Computed values

calcium copper zirconium sulfide Ca₂Cu₂ZrS₅ (C2/m) / r²SCAN / theoretical minimum direct energy gap: 0.45 eV
cesium potassium gadolinium chloride Cs₂KGdCl₆ (Fm3̄m) / r²SCAN+rVV10 / theoretical minimum direct energy gap: 4.61 eV
cesium copper sulfide Cs₄Cu₆S₅ (P31m) / HSE06 / theoretical minimum direct energy gap: 3.15 eV / theoretical band gap with SOC: 2.93 eV
lithium strontium uranium sulfide Li₃Sr₂US₆ (C2/m) / HSE06 / theoretical minimum direct energy gap: 2.88 eV
CH₃CsN₂O (P2₁2₁2₁) / HSE06 / theoretical minimum direct energy gap: 5.82 eV / theoretical band gap with SOC: 5.82 eV
platinum tin selenide PtSnSe (Pca2₁) / r²SCAN / theoretical minimum direct energy gap: 0.69 eV / theoretical band gap with SOC: 0.45 eV
CsKZnSn intermetallic (P2₁/m) / HSE06 / theoretical minimum direct energy gap: 0.51 eV / theoretical band gap with SOC: 0.42 eV / theoretical minimum direct band gap with spin-orbit coupling: 0.52 eV
CuCd(SeO₃)₂ (P2₁/c) / HSE06+D3 / theoretical minimum direct energy gap: 3.94 eV
CdSbP (C2) / HSE06 / theoretical minimum direct energy gap: 1.35 eV
magnesium manganese tungsten oxide MgMn₂WO₆ (P2₁/c) / HSE06 / theoretical minimum direct energy gap: 3.47 eV / theoretical band gap with SOC: 3.28 eV
Cs3Sc3SnS8 (R-3m) / r²SCAN+rVV10 / theoretical minimum direct energy gap: 0.81 eV / theoretical band gap with SOC: 0.78 eV
spinel ZnFe₂O₄ (Fd3̄m) / r²SCAN+U / theoretical minimum direct energy gap: 1.91 eV [measured: smallest direct gap = 2.3 eV (spinel, optical)]
Cu₃FeGaRh₃O₉ (P3m1) / r²SCAN+U+rVV10 / theoretical minimum direct energy gap: 1.08 eV
rubidium potassium americium chloride Rb₂KAmCl₆ (R3̄m) / HSE06 / theoretical minimum direct energy gap: 3.12 eV
Li₂FeP₂O₇ (P2₁) / r²SCAN+U / theoretical minimum direct energy gap: 3.44 eV
copper cobalt oxide Cu₃Co₉O₁₆ (Cm) / r²SCAN+U / theoretical minimum direct energy gap: 1.04 eV
thallium silver titanium selenide Tl₂Ag₂TiSe₄ (C222) / HSE06 / theoretical minimum direct energy gap: 2.26 eV / theoretical band gap with SOC: 1.77 eV / theoretical minimum direct band gap with spin-orbit coupling: 2.14 eV
palladium rhenium oxide PdRe₂O₈ (C2/c) / HSE06 / theoretical minimum direct energy gap: 3.10 eV
K₂ThI₄Br₂ (C2/m) / HSE06 / theoretical minimum direct energy gap: 4.00 eV / theoretical band gap with SOC: 3.88 eV / theoretical minimum direct band gap with spin-orbit coupling: 3.90 eV
Ba3Ge2B6O16 (P-1) / HSE06 / theoretical minimum direct energy gap: 6.43 eV
calcium silver chloride CaAg₃Cl₆ (P1̄) / HSE06 / theoretical minimum direct energy gap: 0.80 eV
Na(H₂SO₄)₃(HSO₄) (P1) / HSE06 / theoretical minimum direct energy gap: 7.99 eV / theoretical band gap with SOC: 7.96 eV
C₉H₂₀N₂O₄ (Cmc2₁) / HSE06 / theoretical minimum direct energy gap: 5.64 eV / theoretical band gap with SOC: 5.64 eV
HfB₄O₈ (C2/c) / HSE06 / theoretical minimum direct energy gap: 5.87 eV / mass per unit volume: 5.54 g/cm³ / decomposition energy ΔEd (compound minus competing phases): 52 meV/atom
Na2Zn3(SeO3)4 (C2/c), on the r2SCAN structure / DD-RSH-CAM with spin-orbit coupling / theoretical minimum direct energy gap: 7.18 eV
thallium plutonium chloride Tl₃PuCl₆ (P2₁/c) / HSE06 / theoretical minimum direct energy gap: 3.57 eV
scandium gallium sulfide ScGaS₃ (Pnma) / HSE06 / theoretical minimum direct energy gap: 3.13 eV / theoretical band gap with SOC: 3.02 eV
La4SiO8 (Pnma) / HSE06 / theoretical minimum direct energy gap: 5.70 eV / theoretical band gap with SOC: 5.70 eV
C₃₄H₂₈O₁₆ (P1̄) / HSE06 / theoretical minimum direct energy gap: 1.63 eV / theoretical band gap with SOC: 1.63 eV
Cs2RbGaF6 (Fm-3m) / HSE06 / theoretical minimum direct energy gap: 8.50 eV / theoretical band gap with SOC: 8.50 eV
rubidium yttrium telluride RbY₃Te₈ (P2₁/c) / HSE06 / theoretical minimum direct energy gap: 0.83 eV
ZrGeSeS₃ (Cmc2₁) / HSE06 / theoretical minimum direct energy gap: 1.34 eV / theoretical band gap with SOC: 1.22 eV